DFT results

NaCa$_2$N (space group P$\bar{3}$m1) | DFT-LDA | unit-cell volume: 98.96 Å³ | number of atoms in the cell: 4
Nb$_9$O$_{21}$(PO$_4$) (space group C2) | r2SCAN meta-GGA | volume of the conventional unit cell: 939.4 Å³ | number of atoms in the cell: 70